First-principles data

## CrWN2 (space group P-6m2, hexagonal)
PBE results
remark: another spin order may be lower
magnetic moment: 0.76 μB per formula unit

## BaSrScWO5N (space group Imm2)
r2SCAN results
magnetic moment: 0.00 μB per formula unit